DFT results

## W2MoSe2Te4 in P-6m2, Fe substituting for Mo, 1 in 4
rVV10 results
net spin moment of the cell: 1.994 μB
largest spin moment on one atom: 1.971 μB

## Li₂WO₄-IV in C2/c, No. 15
r2SCAN results
isochoric specific heat at 298 K: 0.487 J/(g K)

## RhPt₂CuNi₄ in I4/mmm, No. 139
PBEsol results
formation energy: 0.0 eV/atom

## Ti₃InN in Cmcm, No. 63
r2SCAN results
rms displacement at 298 K (Ti, a): 0.065 Å
rms displacement at 298 K (Ti, b): 0.070 Å
rms displacement at 298 K (Ti, c): 0.067 Å
rms displacement at 298 K (In, a): 0.074 Å
rms displacement at 298 K (In, b): 0.068 Å
rms displacement at 298 K (In, c): 0.070 Å

## Ba2PbNpO6 in C2/m
r2SCAN+U results
electrons per atom (filled shells, Ba 5p): 5.9
band centre from the valence band top (filled shells, Ba 5p): -11.63 eV
electrons per atom (filled shells, Pb 6s): 1.8
band centre from the valence band top (filled shells, Pb 6s): -5.85 eV
electrons per atom (filled shells, Pb 6p): 1.0
band centre from the valence band top (filled shells, Pb 6p): -3.46 eV

## TaAl in Pm3̄m, No. 221
r2SCAN results
density of states within about 0.2 eV of the Fermi level: 0.888 states/eV per atom

## SnZnCrSe4 in Imma, In substituting for Sn, 1 in 4
PBEsol+DMFT results
largest lasting moment of a d shell in the paramagnet: 3.569 μB
largest instantaneous moment of a d shell: 3.746 μB

## Hf2Pd2AlBi in I-42d
GW (G₀W₀@r2SCAN) results
quasiparticle weight at valence top: 0.76
quasiparticle weight at conduction bottom: 0.76

## La₂GaAlO₆ in C2/m, No. 12, evaluated at temperature T = 300 K
r2SCAN results
cubic forces at classical thermal displacements percent of harmonic: 13
four phonon percent of heat carrying phonons scattering: 11
tunnelling percent of conductivity: 11

## BaLaIr₄Ge₄ in P4/mmm, No. 123
r2SCAN results
states at the Fermi level per eV per atom of its element (Ba 5d): 0.66
states at the Fermi level per eV per atom of its element (La 5d): 1.21
states at the Fermi level per eV per atom of its element (La 4f): 0.078
states at the Fermi level per eV per atom of its element (Ir 5d): 0.36
states at the Fermi level per eV per atom of its element (Ge 4s): 0.027
states at the Fermi level per eV per atom of its element (Ge 4p): 0.25

## vacancy-ordered double perovskite Cs₂TeI₆, missing iodine atom, host decomposition products as atomic reservoirs
r2SCAN+rVV10 with HSE06 band edges results
formation energy with Fermi level in mid gap: 0.74 eV

## w-AlN, defect pair of a silicon-for-aluminum substitution and a zirconium-for-aluminum substitution
r2SCAN results
transition level above valence band (+2/+1): 3.38 eV
transition level above valence band (+1/0): 4.11 eV

## Cr₂TiSe₄ in C2/m, No. 12
r2SCAN results
density: 5.463 g/cm³
mean distance to the nearest neighbour: 2.545 Å
lattice constant a: 13.58 Å
lattice constant b: 3.650 Å
lattice constant c: 6.493 Å
β of the conventional cell: 118.0 °

## Bi14Mo5O36 in C2, Mo on Bi's site, site 4c at 0.24 0.0 0.81
r2SCAN with HSE06 band edges results
remark: further charges may be stable
zero phonon line (hole capture at charge +2): 2.40 eV
relaxation energy (hole capture at charge +2): 0.69 eV
mean phonon energy (hole capture at charge +2): 76 meV
classical barrier to nonradiative capture (hole capture at charge +2): 1.05 eV
emission peak if radiative (hole capture at charge +2): 1.71 eV
emission width at 300 K (hole capture at charge +2): 0.57 eV

## MnPd₂Zn in Pmmm, No. 47
r2SCAN results
quadrupole coupling size (Pd): 75.5 MHz
highest NQR line (Pd): 22.6 MHz
field gradient Vzz (Zn): 1.67 ×10²¹ V/m²
field gradient's asymmetry (Zn): 0.47
quadrupole coupling size (Zn): 4.94 MHz
highest NQR line (Zn): 1.42 MHz

## CuAgP₄ in P1̄, No. 2, temperature: 600, bands: hse06, carriers: holes, doping: 19
r2SCAN's bands fitted to HSE06's (with spin-orbit coupling) results
band gap of the bands used, in HSE06 with spin-orbit coupling: 1.21 eV